Computed values

crystal & space group & functional & m$_e$*[010] [mₑ] & effective electron mass at 10° to the [10−1] direction [mₑ] & effective electron mass at 21° to the [101] direction [mₑ] \\
\hline
Ag$_{2}$Cs$_{2}$Te$_{4}$U & C2/m & r²SCAN+rVV10 & 2.4 & 2.9 & 12 \\